Simulation summary

## zircon (ZrSiO$_4$), (P$_{Si}$–P$_{Si}$) defect complex
hybrid DFT (HSE06) results
remark: some electrons of P_Si–P_Si(-4) may be the host's own; P_Si–P_Si(-4) may not be converged; shallow levels aren't counted
lower limit of the stable charge-state range: -4 e

## zinc-blende SiGe, (P$_{Ge}$–V$_{Ge}$) defect complex, chemically ordered alloy
hybrid DFT (HSE06) results
remark: P_Ge–v_Ge(-1) can rearrange into a lower defect; the host may rearrange around P_Ge–v_Ge(-1); P_Ge–v_Ge can rearrange into a lower defect; shallow levels aren't counted
lower limit of the stable charge-state range: -1 e

## monoclinic gallium oxide, (Li$_{Ga}$–Zn$_{Ga}$) defect complex
hybrid DFT (HSE06) results
remark: shallow levels aren't counted
lower limit of the stable charge-state range: -3 e

## w-aluminum nitride, (O$_{N}$–N$_{i}$) defect complex
hybrid DFT (HSE06) results
remark: O_N–N_i(-2) has rearranged away from the named sites; shallow levels aren't counted
lower limit of the stable charge-state range: -2 e